Simulation summary

crystal  symmetry  method  absorption cross section per unit volume of a small sphere in water from 400 to 700 nm [μm²/μm³]  absorption cross section per unit volume of a small sphere in water from 700 to 1350 nm [μm²/μm³]
AuAsSe  P1  DFT-r2SCAN  16  3.1
Zn2Pt  Immm  DFT-r2SCAN  22  5.4
Au2Y2Si3  Cmcm  DFT-r2SCAN  13  4.7
ZnCu6NiSr2  C2/m  DFT-r2SCAN  23  5.6